DFT results

optB86b-vdW gives BiPbAu (space group P4/nmm) a unit cell volume (Z = 2) of 157.1 Å³.